Q: What does TPSSh give for PdPt3Ag2S6 (No. 12)?
A: The unit cell volume (Z = 2) is 448.6 Å³.

Task: estimate the MACE-MPA-0 (machine-learned potential) result for LiAgC12 (P6/mmm) (remark: doubtful: it relaxed to a cell whose proportions differ from the given one's by over 8%).
Answer: volume of the unit cell (14 atoms) 143.8 Å³

Task: estimate the DFT (PBE) result for EuAlGa3 (No. 107).
Answer: conventional cell volume (10 atoms) 209.2 Å³

Task: estimate the DFT (PBE) result for B2 TiRu (No. 221).
Answer: conventional cell volume 29.24 Å³ and number of formula units Z 1

Q: What does DFT (r2SCAN) give for Pr2PdGa7 (No. 115)?
A: The volume of the unit cell is 195.2 Å³, the number of formula units Z is 1 and the volume per atom is 19.52 Å³.

Q: What does DFT (LDA) give for PuTl3 (Pm-3m)?
A: The cell volume V is 98.74 Å³, the number of atoms in the cell is 4 and the volume per atom is 24.69 Å³.

Task: estimate the DFT (r2SCAN) result for popovite (Cu5As2O10) (remark: doubtful).
Answer: conventional cell volume 196.1 Å³ and number of atoms in the cell 17

Q: What does PET-OMat-S (machine-learned potential) give for AlB2-type YSi2?
A: The unit cell volume is 57.41 Å³ and the number of atoms in the cell is 3.

Q: What does DFT (LDA) give for CaAg2Se2 (No. 164)?
A: The volume of the conventional unit cell (5 atoms) is 106.4 Å³.

Task: estimate the DFT (PBEsol) result for MnGe2 (I4/mmm).
Answer: volume of the conventional unit cell 80.55 Å³ and number of atoms in the cell 6

Q: What does DFT (PBEsol) give for ilmenite CdSnO3 (R-3)?
A: The cell volume V (hexagonal axes, Z = 6) is 391.8 Å³.

Q: What does r²SCAN+rVV10 give for MoIn4 (No. 229)?
A: The conventional cell volume is 253.7 Å³ and the number of atoms in the cell is 10.

Q: What does r²SCAN+rVV10 give for TaNbCo3Cu (No. 160) (remark: doubtful: a missing or small moment may come from starting with too little spin, or none)?
A: The unit cell volume (hexagonal axes, 18 atoms) is 225.3 Å³.

Task: estimate the r²SCAN+SOC result for Pt2Cu (No. 63).
Answer: unit cell volume (Z = 4) 169.7 Å³

Task: estimate the PET-MAD-S 1.6 (machine-learned potential) result for MoCuAl4 (No. 166).
Answer: unit-cell volume (hexagonal axes, 18 atoms) 302.6 Å³

Task: estimate the DFT (r2SCAN) result for TiBiSb (No. 46).
Answer: conventional cell volume (12 atoms) 275.3 Å³

Task: estimate the HSE06+D3(BJ) result for CdHg5S4Se2 (No. 1).
Answer: volume of the unit cell 281.4 Å³ and number of atoms in the cell 12

Task: estimate the DFT (r2SCAN) result for Ag2Zn2AlGaTe6 (P1).
Answer: unit cell volume 360.4 Å³ and number of formula units Z 1

Task: estimate the DFT (r2SCAN) result for ZnGaSnAs3 (No. 44).
Answer: unit cell volume (Z = 2) 294.3 Å³

Q: What does hybrid DFT (HSE06) give for ScIr2Ga (Fm-3m)?
A: The volume of the conventional unit cell (Z = 4) is 239.8 Å³.

Task: estimate the r²SCAN+rVV10 result for ThGe (No. 225).
Answer: unit cell volume 223.8 Å³ and number of formula units Z 4

Q: What does SevenNet-l3i5 (machine-learned potential) give for LaCu2P2 (I4/mmm)?
A: The unit-cell volume is 173.9 Å³ and the number of formula units Z is 2.

Q: What does DFT (r2SCAN) give for Zn2AuAlSe4 (R-3m)?
A: The unit-cell volume (hexagonal axes) is 555.6 Å³ and the number of formula units Z is 3.

Q: What does DFT (PBEsol) give for La2Pd2PBiO2 (No. 99)?
A: The unit cell volume (Z = 1) is 152.5 Å³.